{"formula": "NaZn2InTe4", "sg": "Pmn2_1, No. 31", "case": "temperature: 300", "xc": "Boltzmann equation in r²SCAN", "mean lattice thermal conductivity in r2SCAN at 300 K [W/(m K)]": 1.72, "lattice thermal conductivity in its worst direction at 300 K by the Boltzmann equation in r2SCAN [W/(m K)]": 1.52, "ratio of the best direction's lattice thermal conductivity to the worst's at 300 K by the Boltzmann equation in r2SCAN": 1.22, "mean width of the phonons, as a share of their frequency, at 300 K by the Boltzmann equation in r2SCAN [%]": 1.9, "share of the lattice thermal conductivity that is tunnelling between modes at 300 K by the Boltzmann equation in r2SCAN [%]": 6}
{"formula": "FeAsTe", "sg": "P21/c", "xc": "Boltzmann equation in r²SCAN", "mean lattice thermal conductivity in r2SCAN at 300 K [W/(m K)]": 17.7}
{"formula": "AgCu2PSe4", "sg": "Pmn2_1, No. 31", "case": "temperature: 300", "xc": "Boltzmann equation in r²SCAN", "mean lattice thermal conductivity in r2SCAN at 300 K [W/(m K)]": 0.74}
{"formula": "Ba4Ti3O10", "sg": "Fmm2, No. 42", "xc": "Boltzmann equation in r²SCAN", "mean lattice thermal conductivity in r2SCAN at 300 K [W/(m K)]": 3.5}
{"formula": "LiCoSe2", "sg": "P-3m1", "xc": "Boltzmann equation in r²SCAN", "mean lattice thermal conductivity in r2SCAN at 300 K [W/(m K)]": 8.56}
{"formula": "LiNbO3-type MgTiO3", "sg": "R3c", "case": "temperature: 300", "expt.": "MgTiO3 (R-3): thermal conductivity 6.7 W/(m K) (ceramic, 298 K, 1.7% porosity)", "xc": "Boltzmann equation in r²SCAN", "mean lattice thermal conductivity in r2SCAN at 300 K [W/(m K)]": 12.6}
{"formula": "Cs3LuSc2O6", "sg": "Pna21", "case": "temperature: 300", "xc": "Boltzmann equation in r²SCAN", "mean lattice thermal conductivity in r2SCAN at 300 K [W/(m K)]": 0.86, "lattice thermal conductivity in its worst direction at 300 K by the Boltzmann equation in r2SCAN [W/(m K)]": 0.75, "ratio of the best direction's lattice thermal conductivity to the worst's at 300 K by the Boltzmann equation in r2SCAN": 1.29, "mean width of the phonons, as a share of their frequency, at 300 K by the Boltzmann equation in r2SCAN [%]": 7.4, "share of the lattice thermal conductivity that is tunnelling between modes at 300 K by the Boltzmann equation in r2SCAN [%]": 58}
{"formula": "PtSiS", "sg": "R3, No. 146", "case": "temperature: 300", "xc": "Boltzmann equation in r²SCAN", "mean lattice thermal conductivity in r2SCAN at 300 K [W/(m K)]": 34.5, "lattice thermal conductivity in its worst direction at 300 K by the Boltzmann equation in r2SCAN [W/(m K)]": 33.44, "ratio of the best direction's lattice thermal conductivity to the worst's at 300 K by the Boltzmann equation in r2SCAN": 1.10, "mean width of the phonons, as a share of their frequency, at 300 K by the Boltzmann equation in r2SCAN [%]": 0.2, "share of the lattice thermal conductivity that is tunnelling between modes at 300 K by the Boltzmann equation in r2SCAN [%]": 0.0}
{"formula": "wurtzite-derived Zn3MoN4", "case": "temperature: 300", "xc": "Boltzmann equation in r²SCAN", "mean lattice thermal conductivity in r2SCAN at 300 K [W/(m K)]": 32.3, "lattice thermal conductivity in its worst direction at 300 K by the Boltzmann equation in r2SCAN [W/(m K)]": 29.56, "ratio of the best direction's lattice thermal conductivity to the worst's at 300 K by the Boltzmann equation in r2SCAN": 1.20, "mean width of the phonons, as a share of their frequency, at 300 K by the Boltzmann equation in r2SCAN [%]": 1.1, "share of the lattice thermal conductivity that is tunnelling between modes at 300 K by the Boltzmann equation in r2SCAN [%]": 1}